r²SCAN predicts that anti-CdI2-type Ti<sub>2</sub>O has a mean on site force constant (Ti) of 202 N/m and a mean on site force constant (O) of 169 N/m.